Computed values

* Cs₃Ba₂CeO₆ [C2/m, #12]: r²SCAN bulk resistivity times mean free path along the axis where the product is largest 117 ×10⁻¹⁶ Ω m², spin polarization of the current -100 %
* NpFeRh₂ [P4/mmm, #123]: r²SCAN bulk resistivity times mean free path along the axis where the product is largest 10.9 ×10⁻¹⁶ Ω m², spin polarization of the current -3 %
* CuAu₂Zn [I4̄m2, #119]: r²SCAN bulk resistivity times mean free path along the axis where the product is largest 9.22 ×10⁻¹⁶ Ω m²
* Ca₂Au₄Ga₃Sn [P4̄m2, #115]: r²SCAN bulk resistivity times mean free path along the axis where the product is largest 33.7 ×10⁻¹⁶ Ω m²
* Ba3MgPt2O9 [P-3m1]: r²SCAN bulk resistivity times mean free path along the axis where the product is largest 52.0 ×10⁻¹⁶ Ω m², spin polarization of the current -100 %
* Hf₃Bi [Cmcm, #63]: r²SCAN bulk resistivity times mean free path along the axis where the product is largest 18.4 ×10⁻¹⁶ Ω m²
* AgAu₃Al [P2₁/c, #14]: r²SCAN bulk resistivity times mean free path along the axis where the product is largest 18.4 ×10⁻¹⁶ Ω m²
* YZrIn₆ [P4/mmm, #123]: r²SCAN bulk resistivity times mean free path along the axis where the product is largest 16.9 ×10⁻¹⁶ Ω m²
* Y₂Au₄ZnAl₃ [P4̄m2, #115]: r²SCAN bulk resistivity times mean free path along the axis where the product is largest 22.8 ×10⁻¹⁶ Ω m²
* Ca₂Pt₃GaGe₄ [P4̄m2, #115]: r²SCAN bulk resistivity times mean free path along the axis where the product is largest 22.0 ×10⁻¹⁶ Ω m²
* Nb₇Zn₆ [R3̄m, #166]: r²SCAN bulk resistivity times mean free path along the axis where the product is largest 43.4 ×10⁻¹⁶ Ω m²
* LaYRhGa [Amm2, #38]: r²SCAN bulk resistivity times mean free path along the axis where the product is largest 22.5 ×10⁻¹⁶ Ω m²
* SrRuO₃ [P6₃/mmc, #194]: r²SCAN bulk resistivity times mean free path along the axis where the product is largest 62.6 ×10⁻¹⁶ Ω m²
* ScHf2Ru3 [P-3m1]: r²SCAN bulk resistivity times mean free path along the axis where the product is largest 15.3 ×10⁻¹⁶ Ω m²
* HfPdAg [C2/m, #12]: r²SCAN bulk resistivity times mean free path along the axis where the product is largest 19.8 ×10⁻¹⁶ Ω m²
* KPt(PO₄)₂ [P3̄, #147]: r²SCAN bulk resistivity times mean free path along the axis where the product is largest 400 ×10⁻¹⁶ Ω m², spin polarization of the current -95 %
* BaFeB [P4/nmm, #129]: r2SCAN+rVV10 bulk resistivity times mean free path along the axis where the product is largest 231 ×10⁻¹⁶ Ω m²
* Mg₂Co₃Sb [R3̄m, #166]: r²SCAN bulk resistivity times mean free path along the axis where the product is largest 33.8 ×10⁻¹⁶ Ω m²
* InZrS2 [R-3m]: r2SCAN+rVV10 bulk resistivity times mean free path along the axis where the product is largest 56.9 ×10⁻¹⁶ Ω m²
* Ca₂AgZn₁₆ [R3m, #160]: r²SCAN bulk resistivity times mean free path along the axis where the product is largest 17.5 ×10⁻¹⁶ Ω m²
* Sr₈InSn₂ [C2/m, #12]: r²SCAN bulk resistivity times mean free path along the axis where the product is largest 129 ×10⁻¹⁶ Ω m², spin polarization of the current 44 %
* BiPdIrO₆ [P4₂nm, #102]: r²SCAN bulk resistivity times mean free path along the axis where the product is largest 157 ×10⁻¹⁶ Ω m², spin polarization of the current -2 %
* La2PdZn3 [Pmm2]: r²SCAN bulk resistivity times mean free path along the axis where the product is largest 24.2 ×10⁻¹⁶ Ω m²
* Sc₁₂ZnIn₃ [P4/mmm, #123]: r²SCAN bulk resistivity times mean free path along the axis where the product is largest 33.5 ×10⁻¹⁶ Ω m², spin polarization of the current 31 %
* Sr2FeHfO6 [P4/mmm]: r2SCAN+U bulk resistivity times mean free path along the axis where the product is largest 102 ×10⁻¹⁶ Ω m², spin polarization of the current 100 %
* Y₃InO [P4/nmm, #129]: r²SCAN bulk resistivity times mean free path along the axis where the product is largest 61.0 ×10⁻¹⁶ Ω m²
* Y8PdAg2 [C2/m]: r²SCAN bulk resistivity times mean free path along the axis where the product is largest 38.0 ×10⁻¹⁶ Ω m², spin polarization of the current 20 %
* Ba₄Au₃Ga [Pmm2, #25]: r²SCAN bulk resistivity times mean free path along the axis where the product is largest 85.6 ×10⁻¹⁶ Ω m²
* Sc4Rh2CuGa [R-3m]: r²SCAN bulk resistivity times mean free path along the axis where the product is largest 14.1 ×10⁻¹⁶ Ω m²
* La6AsP2S3 [C2/m]: r2SCAN+rVV10 bulk resistivity times mean free path along the axis where the product is largest 22.2 ×10⁻¹⁶ Ω m²
* Cu₃AsSe₂S₂ [C2, #5]: r²SCAN bulk resistivity times mean free path along the axis where the product is largest 112 ×10⁻¹⁶ Ω m²
* Mg2Pt5Ga [Pbam]: r²SCAN bulk resistivity times mean free path along the axis where the product is largest 19.0 ×10⁻¹⁶ Ω m²